Computed values

| compound | space group | system | experiment | theory | remark | result |
|---|---|---|---|---|---|---|
| Ta$_{4}$Ni | I4/m | - | - | PBEsol+DMFT | - | electronic heat capacity coefficient γ 14.650 mJ/(mol K²) |
| InGaV$_{2}$O$_{6}$ | C2/m | - | - | PET-OMat, harmonic, on a structure that the potential relaxed and DFT didn't | - | ratio of the lowest phonon gap's upper edge to its lower (1 if there is no gap) by a learned potential 1; zero-point energy by a learned potential 66.5 meV per atom; vibrational entropy at 298 K by a learned potential 183 J/(mol K) |
| Rh3Se4 | P-1 | - | - | DFT-r2SCAN | - | energy above hull 47 meV/atom; cohesive energy 4.22 eV/atom; states at Fermi level 0.45 per eV per atom; unenhanced Sommerfeld coefficient 7.42 mJ/(mol K²); density 8.00 g/cm³ |
| B3 magnesium sulfide (MgS) | - | - | MgS (Fm-3m): heat capacity = 45.6 J/(mol K) (298 K) | DFT-r2SCAN | - | isochoric heat capacity (50 K) 8.0 J/(mol K); isochoric heat capacity (100 K) 21.2 J/(mol K); isochoric heat capacity (200 K) 37.6 J/(mol K); isochoric heat capacity (298 K) 43.6 J/(mol K); isochoric heat capacity (600 K) 48.2 J/(mol K); isochoric heat capacity (1000 K) 49.2 J/(mol K) |
| K3HoOs2O9 | P-3m1 | - | - | DFT-r2SCAN | - | energy above hull 0.0 meV/atom; states at Fermi level 0.27 per eV per atom; unenhanced Sommerfeld coefficient 9.4 mJ/(mol K²); density 6.89 g/cm³; net moment without 4f moments 0.00 μB per formula unit; formation energy with spin-orbit coupling -1.925 eV/atom |
| Sr$_{2}$MnGeSe$_{5}$ | Cmc2$_{1}$ | - | - | r²SCAN+rVV10 | - | energy above hull 41 meV/atom; cohesive energy 4.11 eV/atom; states at Fermi level 0.10 per eV per atom; unenhanced Sommerfeld coefficient 2.07 mJ/(mol K²); density 5.00 g/cm³ |
| ScZrNi$_{4}$Al$_{2}$ | P$\bar{6}$m2 | - | - | PBEsol+DMFT | - | electronic heat capacity coefficient γ 16.016 mJ/(mol K²) |
| Ca$_{3}$SSe$_{2}$ | Immm | - | - | DFT-PBEsol | - | lowest optical phonon at the zone centre (negative if imaginary) 108.6 cm⁻¹; mean electronic relative permittivity 5.637; mean linear thermal expansion coefficient at 300 K 14.04 10⁻⁶/K; mean Grüneisen parameter at 300 K 1.440; heat capacity at constant pressure at 300 K 143.88 J/(mol K); entropy at 298.15 K 196.92 J/(mol K) |
| amorphous Fe68B18Zr14 | - | - | - | DFT-r2SCAN | a learned potential made the glass | vibrational entropy at 300 K 3.19 k_B per atom; zero-point energy 45.8 meV/atom |
| WPd$_{6}$Au | P4/mmm | - | - | DFT-r2SCAN | - | energy above hull 0.0 meV/atom; cohesive energy 4.61 eV/atom; states at Fermi level 0.34 per eV per atom; unenhanced Sommerfeld coefficient 6.32 mJ/(mol K²); density 13.92 g/cm³; formation energy with spin-orbit coupling -0.108 eV/atom |
| Ti$_{2}$SiN | R$\bar{3}$m | constrained to the Ti$_{2}$GeN lattice | - | PBEsol+DMFT | - | electronic heat capacity coefficient γ 7.288 mJ/(mol K²) |
| ZnS2 | Pa-3 | - | - | r²SCAN, harmonic, at constant volume | - | harmonic heat capacity at 298 K by r2SCAN 67.2 J/(mol K) |